r²SCAN+U+rVV10 run on Cs2CrBrCl5 (Fmm2) finished: cell volume V = 1046 Å³, number of formula units Z = 4
PBEsol run on Ca4Cu3AgTe4F4 (I-42m) finished: cell volume V (32 atoms) = 600.7 Å³
MS2 run on rhombohedral perovskite CsGeI3 finished: cell volume V (hexagonal axes) = 638.4 Å³, number of formula units Z = 3
HSE06 run on rock-salt HgS finished: cell volume V (8 atoms) = 167.1 Å³, volume per atom = 20.89 Å³
r2SCAN run on Li3TlSnSe4 (P2) finished: cell volume V (9 atoms) = 259.6 Å³
r²SCAN+rVV10 run on Sr3Mg5Se8 (R-3m) finished: cell volume V (hexagonal axes, Z = 3) = 1144 Å³, volume per atom = 23.83 Å³
PET-OMAD-S (machine-learned potential) run on ordered Zr2Se0.25S0.75 (Imm2) finished: cell volume V = 481.3 Å³, number of atoms in the cell = 24
optB88-vdW run on Sr2LaYO8 (Cm) finished: cell volume V = 372.7 Å³, number of formula units Z = 2
HSE12s run on Mn3BiI3 (Pm) (remark: not the ground state; doubtful: it relaxed to a cell whose proportions differ from the given one's by over 8%) finished: cell volume V = 287.9 Å³, number of formula units Z = 1
r2SCAN run on Sc3NiZn8 (R3m) finished: cell volume V (hexagonal axes, 36 atoms) = 560.2 Å³
r²SCAN+rVV10 run on RhI2Br (C2/m) finished: cell volume V = 489.6 Å³, number of formula units Z = 4
SCAN+rVV10 run on Ti3Pt (Pm-3n) finished: cell volume V (Z = 2) = 124.1 Å³, volume per atom = 15.52 Å³
MACE-MPA-0 (machine-learned potential) run on La2CoNbS6 (P4/mmm) finished: cell volume V = 204.3 Å³, number of atoms in the cell = 10
r2SCAN run on Hg2S (Pn-3m) finished: cell volume V = 222.5 Å³, number of atoms in the cell = 6, volume per atom = 37.08 Å³
SevenNet-0 (machine-learned potential) run on CaYbMg4Bi4 (C2/m) finished: cell volume V (20 atoms) = 616.3 Å³
PET-OMAD-S (machine-learned potential) run on 9R Li finished: cell volume V (hexagonal axes) = 182.6 Å³, number of atoms in the cell = 9
revTPSS run on VOCl (Pmmn) (remark: it relaxed far from the starting structure) finished: cell volume V = 118.5 Å³, number of atoms in the cell = 6, volume per atom = 19.75 Å³
PBE run on monoclinic AgO finished: cell volume V (8 atoms) = 115.0 Å³
r2SCAN run on NaAl5Ti2O12 (Pbam) finished: cell volume V (Z = 2) = 406.0 Å³
r²SCAN+rVV10 run on Sb3AsS4Br4 (P1) finished: cell volume V (12 atoms) = 319.6 Å³
r2SCAN run on ZrSn(BO3)2 (R-3) finished: cell volume V (hexagonal axes) = 364.5 Å³, number of formula units Z = 3
mBEEF run on KLiHgAs (R3m) finished: cell volume V (hexagonal axes, Z = 3) = 321.2 Å³
r²SCAN+U run on GaCrWO6 (Pbcn) finished: cell volume V (36 atoms) = 369.0 Å³
BEEF-vdW run on Rb2NaBi (P63/mmc) finished: cell volume V (Z = 2) = 376.1 Å³, volume per atom = 47.02 Å³
r²SCAN+U run on Ni3(P2O7)2 (P21/c) finished: cell volume V (Z = 2) = 474.6 Å³
PET-MAD-S 1.6 (machine-learned potential) run on Al2GaN3 (P3m1) finished: cell volume V (12 atoms) = 128.9 Å³, volume per atom = 10.74 Å³
r²SCAN+rVV10 run on WSeBr3 (C2/m) finished: cell volume V (20 atoms) = 534.4 Å³, volume per atom = 26.72 Å³
r²SCAN+rVV10 run on Na2ZnBr4 (Pc) finished: cell volume V (14 atoms) = 417.6 Å³
PBEsol run on Cs2ReF6 (P-3m1) finished: cell volume V (9 atoms) = 167.6 Å³
r2SCAN run on Li2PtSi3 (P63/mmc) finished: cell volume V (Z = 2) = 172.6 Å³
PET-OMAD-S (machine-learned potential) run on Ir2Pb3 (P-3m1) finished: cell volume V (5 atoms) = 110.0 Å³
r2SCAN run on Mg4LaIn3 (P4/mmm) finished: cell volume V (8 atoms) = 210.6 Å³